Calculated properties

1. Fm-3m NaCl(100) on P42/mnm TiO2(100): r2SCAN+rVV10 with HSE06 band edges valence offset (film less substrate) -0.165 eV, conduction offset (film less substrate) 3.15 eV
2. YRh2 on F-terminated diamond(001): r2SCAN with HSE06 band edges (remark: this method failed its lab check) electron barrier 0.85 eV, hole barrier 4.45 eV
3. Ni2AuZn [I-4m2]: MGGAC calculated band gap 0.0 eV
4. orthorhombic molybdenum diphosphide [#36]: r2SCAN+SOC (remark: The undoped crystal's own electrons and holes change the coefficient by 10 μV/K or more up to 10²¹ per cm³ at 300 K, up to 10²¹ at 600 K and up to 10²¹ at 900 K, and the second set's often at heavier doping and lower temperature too. Those values, of which some even have their sign reversed, hang on the overlap, and on giving electrons and holes the same relaxation time. r2SCAN can close a real gap. HSE06 gives these bands no gap) undoped conductivity over relaxation time (300 K) 90 ×10¹⁸ per Ω m s, undoped conductivity over relaxation time (600 K) 90 ×10¹⁸ per Ω m s, undoped conductivity over relaxation time (900 K) 92 ×10¹⁸ per Ω m s
5. ScAlCTe [Pna21]: TASK calculated band gap 2.1 eV
6. InGaAsP [R3m]: r2SCAN+rVV10 formation energy -0.3 eV per atom
7. Dion–Jacobson layered perovskite CsLaNb2O7: r²SCAN hole Frohlich coupling 6.87, mean longitudinal polar phonon 57 meV
8. rhombohedral Mg3ZnTi2O8 [#166]: SevenNet-l3i5 (machine-learned potential) lowest optical phonon at the zone centre (negative if imaginary) 127.0 cm⁻¹
9. Ba8Pd5Au [I-4]: r²SCAN plasma frequency 1.96 eV, rms Fermi velocity 2.55 ×10⁵ m/s, resistivity times mean free path 39.1 ×10⁻¹⁶ Ω m², lowest plasma frequency 1.95 eV, highest plasma frequency 1.96 eV, resistivity times mean free path along best axis 39.0 ×10⁻¹⁶ Ω m²
10. hexagonal Pd2AuZn6 [#189]: vdW-DF3-opt2 calculated band gap 0.0 eV
11. tetragonal Ta5Fe [#123], ε_biax = +2.4% in the (100) plane, all other strains zero: HSEsol density of states within about 0.2 eV of the Fermi level 0.784 states/eV per atom, spin polarisation near the Fermi level 4.79 %, largest spin moment on one atom 2.739 μB, energy relative to the unstrained cell 24.24 meV/atom, mean in-plane stress, positive in tension 8.725 GPa
12. orthorhombic TiRuNi3Al3 [#38]: GGA-PBEsol lattice constant a 4.143 Å, lattice constant b 8.404 Å, lattice constant c 5.732 Å, density 6.755 g/cm³, mean distance to the nearest neighbour 2.506 Å
13. antifluorite Ir2P(100) grown on B1 MgO(100), fit 2: r2SCAN+rVV10 shortest distance across 2.36 Å, interface dipole 2.94 eV
14. orthorhombic TaW3Ag2 [#65]: PET-OMat-S (machine-learned potential) volume 17 Å³ per atom
15. Th6PSe3S2 [C2/m]: r2SCAN+rVV10 wavelength (dip in reflectance) 410 nm, reflectance (dip in reflectance) 15 %
16. monoclinic TeSeO [#11], n-type carriers: HSE06+SOC highest power factor over relaxation time (300 K) 11 ×10¹⁰ W/(m K² s), highest power factor over relaxation time (600 K) 40 ×10¹⁰ W/(m K² s), highest power factor over relaxation time (900 K) 78 ×10¹⁰ W/(m K² s)